Simulation summary

## InAlP2 (R3m), +3% biaxial strain in the (11-20) plane, other dimensions held
DFT (PBEsol) results
lowest optical phonon at the zone centre (negative if imaginary): 49.75 cm⁻¹

## MgIr3Al2 (No. 123)
DFT (r2SCAN) results
colour CIELAB (L*): 73
colour CIELAB (b*): 1
colour CIELAB (C*): 2

## RuCuZn2 (P4/mmm)
PET-OMAD-S (machine-learned potential) results
energy of formation: -0.1 eV/atom

## NiMn2Se4 (C2/m)
DFT (r2SCAN) results
nearest neighbours (Mn–Se): 2.53 Å
nearest neighbours (Ni–Se): 2.53 Å

## La6SbBi5 (No. 12)
DFT (r2SCAN) results
density of states within about 0.4 eV of the Fermi level: 0.120 states/eV per atom

## double perovskite Sm2NiMnO6, temperature: 600 K
r2SCAN+U results
lattice thermal conductivity (a): 3.4 W/(m K)
lattice thermal conductivity (b): 3.0 W/(m K)
lattice thermal conductivity (c): 3.7 W/(m K)

## Ta5Te2 (No. 139)
HSE06+D3(BJ) results
remark: doubtful: it includes the strain energy of another functional's geometry
energy of formation: -0.3 eV/atom

## HfZr3Pb2As2 (P3m1)
DFT (r2SCAN) results
density: 9.270 g/cm³
mean distance to the nearest neighbour: 2.757 Å
lattice constant a: 3.850 Å
lattice constant c: 14.18 Å
mean distance from the Pb site to its 6 nearest neighbours: 3.038 Å